Computed values

- Ca2MnN3 in P-1: WC highest spin magnetic moment among all atomic sites 0.602 μ_B
- NaNpI4 in C2/m: r²SCAN+rVV10 shifted to the HSE06 gap calculated optical absorption onset relative to E_g 0.11 eV, optical absorption edge at 10 μm⁻¹ (direct transitions only) 2.71 eV, linear absorption coefficient (direct transitions, 589 nm) 0.00 per μm, maximum theoretical PV efficiency for a 0.5-micrometer-thick absorber (direct absorption only) 8.0 %
- CoRhF6 in P-1: r²SCAN+U distance between the nearest rhodium and fluorine atoms 1.91 Å, distance between the nearest cobalt and fluorine atoms 1.97 Å
- ScGaN2 in C2/m, (010)-oriented surface, 7.7 Å film: r²SCAN+rVV10 (remark: doubtful: the cell's symmetry or starting geometry may have kept it from a lower structure) surface energy σ 2.82 J/m2